DFT results

[r2SCAN] CaNiSn3 in Cmmm: shear elastic modulus = 34.8 GPa, modulus of elasticity = 89.0 GPa, negative ratio of transverse to axial strain = 0.28, density = 6.31 g/cm^3, bulk modulus −V(∂P/∂V) = 65.1 GPa, universal anisotropy index A^U = 0.52
[r²SCAN+rVV10] C₁₄H₁₅NOS in Pc: shear elastic modulus = 5.2 GPa, modulus of elasticity = 13.8 GPa, negative ratio of transverse to axial strain = 0.32, density = 1.36 g/cm^3, bulk modulus −V(∂P/∂V) = 11.1 GPa, universal anisotropy index A^U = 1.6
[r²SCAN+rVV10] O2 S3 Sb4 in P1̄: shear elastic modulus = 9.8 GPa, modulus of elasticity = 25.1 GPa, negative ratio of transverse to axial strain = 0.28, density = 4.75 g/cm^3, bulk modulus −V(∂P/∂V) = 15.0 GPa, universal anisotropy index A^U = 4.9
[r2SCAN] Ca3 Hf2 N6 Ta1 in C2/m: shear elastic modulus = 148 GPa, modulus of elasticity = 353 GPa, negative ratio of transverse to axial strain = 0.19, density = 8.14 g/cm^3, bulk modulus −V(∂P/∂V) = 192 GPa, universal anisotropy index A^U = 0.05